Simulation summary

PET-OMat-S (machine-learned potential) run on Ni2In-type Co2Ge finished: cell volume = 69.45 Å³, number of formula units Z = 2, volume per atom = 11.58 Å³
GGA-PBEsol run on VAg3Cu2 (P4/mmm) (remark: not the ground state; doubtful) finished: cell volume = 85.70 Å³, number of atoms in the cell = 6